{"compound": "GdMn12", "space_group": "Imm2", "method": "r2SCAN", "resistivity × MFP, worst axis [×10⁻¹⁶ Ω m²]": 131}